Calculated properties

Task: estimate the perturbation theory (r2SCAN) result for Ag2BiO3 (space group Pnn2).
Answer: electronic permittivity, as AMSET was given it 8.4

Q: What does perturbation theory (r2SCAN) give for Cu2SiO3 (space group Cmc21)?
A: The electronic permittivity, as AMSET was given it is 4.3.

Q: What does perturbation theory (r2SCAN) give for Zn5In2Te8 (space group C2) (temperature: 900, bands: hse06, carriers: electrons, doping: 19)?
A: The electronic permittivity, as AMSET was given it is 8.5.

Task: estimate the perturbation theory (r2SCAN) result for Sr3LuBi3 (space group Pnma).
Answer: electronic permittivity, as AMSET was given it 9.4

Task: estimate the perturbation theory (r2SCAN) result for CsSnSe3 (space group P-1).
Answer: electronic permittivity, as AMSET was given it 5.8

Task: estimate the perturbation theory (r2SCAN) result for InAlSb2 (space group I-42d) (temperature: 600, bands: hse06, carriers: holes, doping: 19).
Answer: electronic permittivity, as AMSET was given it 12.0

Task: estimate the perturbation theory (r2SCAN) result for In4S3 (space group Pnnm) (temperature: 600, bands: hse06, carriers: holes, doping: 19).
Answer: electronic permittivity, as AMSET was given it 9.9